compound, symmetry, theory, result
NiFe, P-6m2, optB88-vdW, cell volume (Z = 1) 22.35 Å³
NaGdS₂, R3̄m, GGA-PBEsol, "cell volume (hexagonal axes, Z = 3) 270.7 Å³"
Zr4SbC2As, P-6m2, PET-OMAD-S (machine-learned potential), conventional cell volume 133.9 Å³; number of formula units Z 1; volume per atom 16.73 Å³
Ir₄Cr₃O₁₄, P4₂/mnm, r2SCAN+U, cell volume 431.3 Å³; number of atoms in the cell 42; volume per atom 10.27 Å³
Cd₃Be₂S₃Se₂, R3m, GGA-PBEsol, "volume of the unit cell (hexagonal axes, Z = 3) 644.2 Å³"
Sr2Sn3Ge, Imm2, r²SCAN, cell volume V 379.4 Å³; number of formula units Z 2
NiWTi₂, Fm3̄m, r2SCAN+rVV10, volume of the unit cell 231.4 Å³; number of formula units Z 4
Be₂Os₄Si₃, Cmmm, LDA, unit-cell volume 416.2 Å³; number of atoms in the cell 36